Simulation summary

PET-OMat-S (machine-learned potential) run on Si2CGe [P-4m2] finished: unit cell volume = 122.4 Å³, number of atoms in the cell = 8
DFT-r2SCAN run on BaPbGeO4 [P2_12_12_1] finished: cell volume = 489.2 Å³, number of formula units Z = 4
r2SCAN+rVV10 run on In2Se3 [I4_1/amd] finished: conventional cell volume (80 atoms) = 2171 Å³
PBE+U run on GdLaB12 [P4/mmm] finished: unit cell volume (Z = 1) = 141.1 Å³, volume per atom = 10.08 Å³
r2SCAN+SOC run on InAlB2Sb4 [Pmm2] finished: cell volume = 197.6 Å³, number of formula units Z = 1, volume per atom = 24.70 Å³
PET-OMat-S (machine-learned potential) run on BaMgSnAs2 [Cmc21] finished: cell volume V (Z = 4) = 583.2 Å³, volume per atom = 29.16 Å³
r2SCAN+rVV10 run on CaYSbSe4 [P2/m] finished: conventional cell volume (7 atoms) = 195.9 Å³, volume per atom = 27.99 Å³
PET-OMat-S (machine-learned potential) run on Sb2GaPAs2 [Imm2] finished: unit-cell volume = 342.2 Å³, number of atoms in the cell = 12
DFT-r2SCAN run on Ca3BiO3Cl3 [Pnma] finished: unit cell volume = 797.2 Å³, number of atoms in the cell = 40, volume per atom = 19.93 Å³
DFT-r2SCAN run on Na2TeO3 [P321] finished: unit cell volume = 184.7 Å³, number of formula units Z = 2
CHGNet 0.3.0 (machine-learned potential) run on Ta2NbVO10 [Pm] finished: unit-cell volume = 194.5 Å³, number of atoms in the cell = 14
r2SCAN+D3(BJ) run on CTe2 [R-3c] finished: unit-cell volume (hexagonal axes) = 2494 Å³, number of formula units Z = 24
PET-OMat-S (machine-learned potential) run on Zr4CuNi [I422] finished: cell volume = 224.5 Å³, number of atoms in the cell = 12, volume per atom = 18.70 Å³
optB86b-vdW run on Zr2Si [I4/mcm] finished: unit-cell volume = 230.2 Å³, number of formula units Z = 4, volume per atom = 19.18 Å³
PBE+D3(BJ) run on ordered Cs0.25K0.25Na0.5 [P4/mmm] finished: unit cell volume = 231.0 Å³, number of atoms in the cell = 4, volume per atom = 57.75 Å³
DFT-r2SCAN run on CuZn2AlS4 [I-42m] finished: cell volume (16 atoms) = 303.4 Å³
DFT-PBE run on VTaO4 [Cmmm] finished: unit cell volume (Z = 2) = 135.4 Å³, volume per atom = 11.29 Å³
r2SCAN+D4 run on CsH2As [C2] finished: conventional cell volume = 187.7 Å³, number of atoms in the cell = 8
DFT-PBEsol run on Y2Se3S [P1] finished: cell volume = 148.4 Å³, number of formula units Z = 1
DFT-PBEsol run on CsCl-type RhIn [Pm-3m] finished: unit cell volume = 32.47 Å³, number of formula units Z = 1, volume per atom = 16.23 Å³
DFT-r2SCAN run on Ti4ZrC4 [I4/m] finished: cell volume V (Z = 2) = 215.5 Å³, volume per atom = 11.97 Å³
DFT-PBEsol run on NpI3 [P6_3/m] (remark: not the ground state) finished: cell volume V = 286.6 Å³, number of formula units Z = 2
DFT-PBEsol run on Hf2ZrC3 [I4/mmm] finished: cell volume V (12 atoms) = 148.7 Å³
MS-B86bl run on Mn2Sb [P4/nmm] (remark: not the ground state; doubtful) finished: volume of the unit cell (Z = 2) = 106.1 Å³, volume per atom = 17.68 Å³
DFT-r2SCAN run on Ca2CuTeO6 [P21/c] finished: conventional cell volume = 235.0 Å³, number of atoms in the cell = 20, volume per atom = 11.75 Å³
DFT-r2SCAN run on Sr2(C2O4)(O2) [Cmmm] finished: volume of the unit cell = 294.2 Å³, number of formula units Z = 2
PET-OMat-S+D3(BJ) (machine-learned potential) run on Se [P3121] finished: unit-cell volume (3 atoms) = 75.86 Å³
DFT-r2SCAN run on La2Ti2O7 [Cmc2_1] finished: cell volume V = 558.4 Å³, number of formula units Z = 4
DFT (LDA) run on MgZnO2 [P3m1] finished: cell volume V = 45.50 Å³, number of formula units Z = 1, volume per atom = 11.38 Å³
PET-OMat-S+D3(BJ) (machine-learned potential) run on Al6Se5S [Cm] finished: unit-cell volume = 575.7 Å³, number of formula units Z = 2
DFT (LDA) run on Cs2CaCd2S4 [C2/m] finished: unit cell volume (Z = 2) = 473.2 Å³
DFT-r2SCAN run on La6OsGa2 [Immm] finished: cell volume V = 1095 Å³, number of formula units Z = 4, volume per atom = 30.41 Å³